Sc3Al (space group P63/mmc), neutral Al vacancy, Al-rich by r²SCAN -> defect formation energy (no ionic relaxation) 3.53 eV, net moment change 2.6 μB
FeSbS (space group P2₁/c), substitutional Cl impurity at the S site (Cl_S) by r²SCAN with HSE06 band edges -> donor level (+/0) above Ev 0.64 eV, donor level (+/0) below Ec 0.67 eV, acceptor level (0/−) above Ev 1.29 eV, acceptor level (0/−) below Ec 0.02 eV